{"compound": "VZn7", "space_group": "Fm-3m", "method": "optPBE-vdW", "volume of the conventional unit cell [Å³]": 475.8, "number of formula units Z": 4}
{"compound": "monoclinic Sn2S3Se", "space_group": "C2/m", "method": "r²SCAN+D3(BJ)", "volume of the conventional unit cell [Å³]": 580.5, "number of atoms in the cell": 24}
{"compound": "monoclinic SiSI2", "space_group": "C2/m", "method": "rev-vdW-DF2", "remark": "doubtful", "volume of the conventional unit cell [Å³]": 511.7, "number of formula units Z": 4}
{"compound": "cubic ZnAg", "space_group": "Fd-3m", "method": "LDA", "volume of the conventional unit cell [Å³]": 480.2, "number of formula units Z": 16}
{"compound": "rhombohedral AuSiP", "space_group": "R-3m", "method": "HSE", "volume of the conventional unit cell (hexagonal axes) [Å³]": 366.8, "number of formula units Z": 6}
{"compound": "SnSi5C6", "space_group": "P31m", "method": "LDA", "volume of the conventional unit cell [Å³]": 129.9, "number of formula units Z": 1, "volume per atom [Å³]": 10.82}
{"compound": "tetragonal Hg2CdZnS4", "space_group": "I-4", "method": "r²SCAN+rVV10", "volume of the conventional unit cell [Å³]": 379.2, "number of formula units Z": 2}
{"compound": "tetragonal BaPd2Bi2", "space_group": "P4/nmm", "method": "GGA-PBEsol", "volume of the conventional unit cell (Z = 2) [Å³]": 256.7}